Simulation summary

When NiCrB2O6 (No. 148) is calculated with r²SCAN+U, the formation energy is -2.2 eV/atom.
We ran DFT-r2SCAN on Sc2La3Ge3 (No. 193) and found that its site moments (La) is 0.17 μB, its site moments (Sc) is 0.43 μB and its site moments (Ge) is -0.06 μB.
We ran DFT-r2SCAN on LaBa2SbO6 (No. 12) and found that its energy above hull is 0.0 meV/atom, its cohesive energy is 5.62 eV/atom, its density is 6.49 g/cm³ and its formation energy with spin-orbit coupling is -2.859 eV/atom.
When the (100) spinel Ni2MgO4 surface is calculated with DFT-r2SCAN, the work function is 5.4 eV.
When interstitial F in Rb2ThF6 (P-62m) (in the growth that favours it most) is calculated with r²SCAN with HSE06 band edges, the formation energy with Fermi level at valence band top (charge 0) is 1.69 eV and the formation energy with Fermi level at valence band top (charge -1) is 3.87 eV.
When the (20-3) PtSi3P2 surface (No. 1) (SiP-terminated, with PtSi2P beneath, from the bulk band edges) is calculated with DFT-r2SCAN, the surface electron affinity is 4.5 eV.
When AuAg8Pd2 (No. 12) is calculated with DFT-r2SCAN, the permittivity at 633 nm (ε1) is -10 and the permittivity at 633 nm (ε2) is 9.1.
We ran DFT-r2SCAN on inverse spinel SnMg2O4 (No. 74) (absolute temperature 300 K) and found that its lattice thermal conductivity is 24 W/(m K), its isotopically pure lattice thermal conductivity is 25 W/(m K), its lattice thermal conductivity in 100 nm grains is 11 W/(m K), its lattice thermal diffusivity is 9.0 mm²/s, its isochoric heat capacity is 2.66 MJ/(m³ K) and its heat capacity weighted anharmonic linewidth percent of frequency is 0.85.